- Ni6RuGa [#69]: r2SCAN meta-GGA number of electrons in occupied 3d states per Ni atom 8.8, occupied Ni 3d band centre relative to EF -2.20 eV, number of electrons in occupied 4d states per Ru atom 7.4, occupied Ru 4d band centre relative to EF -2.96 eV, number of electrons in occupied 4s states per Ga atom 1.2, occupied Ga 4s band centre relative to EF -7.93 eV
- K4HgNp3O12 [#229]: r²SCAN+U number of electrons in occupied 5f states per Np atom 3.6, band center ε_5f − E_VBM of occupied Np states -1.64 eV, number of electrons in occupied 2p states per O atom 4.6, band center ε_2p − E_VBM of occupied O states -2.30 eV
- LiBa2Pb6 [#225]: r2SCAN meta-GGA number of electrons in occupied 5p states per Ba atom 5.9, occupied Ba 5p band centre relative to EF -14.14 eV, number of electrons in occupied 6s states per Pb atom 1.7, occupied Pb 6s band centre relative to EF -8.48 eV, number of electrons in occupied 6p states per Pb atom 2.8, occupied Pb 6p band centre relative to EF -2.13 eV
- SrYFe2O6 [#31]: r²SCAN+U number of electrons in occupied 4d states per Y atom 1.1, occupied Y 4d band centre relative to EF -3.49 eV, number of electrons in occupied 3d states per Fe atom 5.6, occupied Fe 3d band centre relative to EF -6.23 eV, number of electrons in occupied 2p states per O atom 5.1, occupied O 2p band centre relative to EF -3.02 eV
- Tb3Pd7P4 [#12]: r2SCAN meta-GGA number of electrons in occupied 5d states per Tb atom 2.2, occupied Tb 5d band centre relative to EF -3.14 eV, number of electrons in occupied 4d states per Pd atom 9.2, occupied Pd 4d band centre relative to EF -3.47 eV, number of electrons in occupied 3p states per P atom 3.7, occupied P 3p band centre relative to EF -4.14 eV
- VIr3In2 [#123]: r2SCAN meta-GGA number of electrons in occupied 3d states per V atom 3.7, occupied V 3d band centre relative to EF -2.73 eV, number of electrons in occupied 5d states per Ir atom 8.1, occupied Ir 5d band centre relative to EF -2.97 eV, number of electrons in occupied 5s states per In atom 1.0, occupied In 5s band centre relative to EF -7.17 eV
- FeScO2Cl2 [Pmm2]: r²SCAN+U+rVV10 number of electrons in occupied 3p states per Cl atom 5.5, band center ε_3p − E_VBM of occupied Cl states -1.49 eV
- RhRuF6 [#148]: r2SCAN meta-GGA number of electrons in occupied 4d states per Rh atom 7.1, band center ε_4d − E_VBM of occupied Rh states -2.58 eV, number of electrons in occupied 4d states per Ru atom 6.0, band center ε_4d − E_VBM of occupied Ru states -2.50 eV, number of electrons in occupied 2p states per F atom 5.5, band center ε_2p − E_VBM of occupied F states -5.67 eV
- ordered Hf0.25Zr0.75O2 [#1]: r2SCAN meta-GGA number of electrons in occupied 5d states per Hf atom 1.6, band center ε_5d − E_VBM of occupied Hf states -3.38 eV, number of electrons in occupied 4d states per Zr atom 1.7, band center ε_4d − E_VBM of occupied Zr states -3.33 eV, number of electrons in occupied 2p states per O atom 4.9, band center ε_2p − E_VBM of occupied O states -2.33 eV
- Ba2La3NpN6 [#12]: r2SCAN meta-GGA number of electrons in occupied 6d states per Np atom 1.9, occupied Np 6d band centre relative to EF -3.37 eV, number of electrons in occupied 5f states per Np atom 3.7, occupied Np 5f band centre relative to EF -2.04 eV, number of electrons in occupied 2p states per N atom 4.0, occupied N 2p band centre relative to EF -2.74 eV
- LaMgIn2Al [#119]: r2SCAN meta-GGA number of electrons in occupied 5p states per In atom 2.5, occupied In 5p band centre relative to EF -2.75 eV, number of electrons in occupied 3p states per Al atom 2.3, occupied Al 3p band centre relative to EF -3.31 eV
- C13H16O3Si [#9]: r²SCAN+rVV10 number of electrons in occupied 2p states per O atom 4.3, band center ε_2p − E_VBM of occupied O states -4.46 eV
- SrRhCu2 [#160]: r2SCAN meta-GGA number of electrons in occupied 4d states per Rh atom 8.8, occupied Rh 4d band centre relative to EF -2.03 eV, number of electrons in occupied 3d states per Cu atom 9.8, occupied Cu 3d band centre relative to EF -2.85 eV
- YIr2Si [#141]: r2SCAN meta-GGA number of electrons in occupied 4d states per Y atom 2.0, occupied Y 4d band centre relative to EF -2.97 eV, number of electrons in occupied 5d states per Ir atom 8.1, occupied Ir 5d band centre relative to EF -3.23 eV, number of electrons in occupied 3p states per Si atom 2.8, occupied Si 3p band centre relative to EF -4.43 eV
- Sn6Te5Se [C2/m]: r²SCAN+rVV10 number of electrons in occupied 5s states per Sn atom 1.9, occupied Sn 5s band centre relative to EF -6.73 eV, number of electrons in occupied 5p states per Sn atom 1.9, number of electrons in occupied 5s states per Te atom 1.8, occupied Te 5s band centre relative to EF -11.91 eV, number of electrons in occupied 5p states per Te atom 4.3
- ordered Hg0.2Cd0.8Te [#160]: r²SCAN+rVV10 number of electrons in occupied 5p states per Te atom 5.0, band center ε_5p − E_VBM of occupied Te states -2.15 eV